Simulation summary

1. a-Ga0.6Mg0.4O1.11N0.12/GaN: dielectric-dependent PBE0 (remark: a learned potential made the glass) calculated band gap of the dielectric 4.469 eV
2. a-Hf0.9Zr0.1O2/4H-SiC: dielectric-dependent PBE0 (remark: a learned potential made the glass) calculated band gap of the dielectric 6.12 eV
3. a-Ti0.8Ta0.2O2.1/Si: dielectric-dependent PBE0 (remark: a learned potential made the glass; this method failed its lab check) calculated band gap of the dielectric 4.865 eV
4. amorphous Ti0.7Ta0.3O2.15 on 4H-SiC: dielectric-dependent PBE0 (remark: a learned potential made the glass) calculated band gap of the dielectric 4.88 eV